First-principles data

When Fe2LaMo2O12Sr3 (P-4) (wavelength: 633, thickness: 10) is calculated with DFT (r2SCAN), the CIE a* is -8, the b* (yellowness/blueness) is -7, the CIELAB chroma is 10, the solar absorption efficiency of a flat surface is 71 %, the visible light transmission (VLT) at 10 nm film thickness is 93 % and the width of the hyperbolic energy window is 0.00 eV.